Formula  Symmetry  Theory  Remark  Excess enthalpy over a mechanical mixture of Pcca BiGaO₃ and Pcca BiAlO₃ [meV/atom]
ordered BiAl₀.₇₅Ga₀.₂₅O₃  P2  HSE06  doubtful: it includes the strain energy of another functional's geometry  1.470